Simulation summary

Calculations on CrTc2O2F7 [C2, monoclinic] with r2SCAN+U yield a unit cell volume of 601.9 Å³ and a number of formula units Z of 4.
With DFT (LDA), we obtain for chalcopyrite MgSiN2 [I-42d] a volume of the conventional unit cell of 167.0 Å³ and a number of formula units Z of 4.
With PET-OMat-S (machine-learned potential), we obtain for CdHg2ZnTe4 [Amm2, orthorhombic] a unit cell volume of 557.9 Å³, a number of formula units Z of 2 and a volume per atom of 34.87 Å³.
With DFT-PBEsol, we obtain for cubic rubidium cadmium trifluoride [Pm-3m, cubic] a cell volume V of 86.47 Å³ and a number of formula units Z of 1.
With DFT-r2SCAN, we obtain for Co2MnAl [P4/mmm] a unit cell volume of 46.60 Å³, a number of atoms in the cell of 4 and a volume per atom of 11.65 Å³.
With DFT-r2SCAN, we obtain for La2Ti4O11 [P63] a unit-cell volume (34 atoms) of 383.5 Å³.
Calculations on Sr2ZnReO6 [I4/m, tetragonal] with DFT-r2SCAN yield a unit cell volume (Z = 2) of 247.6 Å³ and a volume per atom of 12.38 Å³.
Calculations on Ga2AlInO6 [Cm, monoclinic] with SevenNet-l3i5 (machine-learned potential) yield a unit-cell volume of 231.5 Å³ and a number of formula units Z of 2.
With DFT-r2SCAN, we obtain for strontium monofluorophosphate [P21/c, monoclinic] a unit-cell volume (24 atoms) of 327.0 Å³ and a volume per atom of 13.62 Å³.
Calculations on BiAuCl4 [C2/c, monoclinic] with r2SCAN+rVV10 yield a unit cell volume (Z = 4) of 675.6 Å³ and a volume per atom of 28.15 Å³.
Calculations on AuScTe3 [Cmcm, orthorhombic] with r2SCAN+rVV10 yield a unit cell volume (20 atoms) of 618.4 Å³.
With WC, we obtain for L12 CrNi3 [Pm-3m, cubic] a cell volume of 43.17 Å³, a number of formula units Z of 1 and a volume per atom of 10.79 Å³.